Calculated properties

formula  symmetry  system  method  remark  result
RbGaCr2O8  C2/m, #12  magnesium replacing gallium (MgGa)  DD-RSH-CAM  further charges may be stable  acceptor level (0/-) above E_v 2.72 eV; acceptor level (0/-) below E_c 3.14 eV
HfZrO4  Pc, #7  scandium–lanthanum defect pair (ScHf–LaZr), ordered alloy structure  HSE06  the host may rearrange around La_Zr–Sc_Hf(+2); the host may rearrange around La_Zr–Sc_Hf(+1)  double donor level (2+/+) above E_v 0.40 eV; double donor level (2+/+) below E_c 5.19 eV